HSE predicts that TaFe$_2$ (Fd$\bar{3}$m) has a cell volume V of 342.7 Å³ and a number of formula units Z of 8. r²SCAN predicts that Ra$_3$SrO$_4$ (Cmmm) has a cell volume V (16 atoms) of 350.6 Å³ and a volume per atom of 21.91 Å³. r²SCAN+rVV10+SOC gives SnTe (P6$_3$mc) a cell volume V (Z = 4) of 270.1 Å³. GGA-PBEsol predicts that MgCd$_2$Y$_3$Au$_2$Ag (Amm2) has a cell volume V (18 atoms) of 395.7 Å³.